Calculated properties

Within rigid-ion Morse (force field), monoclinic GeO<sub>2</sub> in C2/m, #12 is found to have a unit cell volume of 1726 Å³ and a number of atoms in the cell of 72. Ti2N2O in Cmc21 was studied in MS0, where its unit cell volume (20 atoms) equals 329.6 Å³ and its volume per atom equals 16.48 Å³. Within rSCAN, cubic Co<sub>3</sub>VS<sub>4</sub> in P-43m, #215 is found to have a unit cell volume (Z = 1) of 132.3 Å³. Within rigid-ion Morse (force field), orthorhombic MgSiO<sub>3</sub> in Pbcn, #60 is found to have a unit cell volume (Z = 8) of 441.2 Å³ and a volume per atom of 11.03 Å³.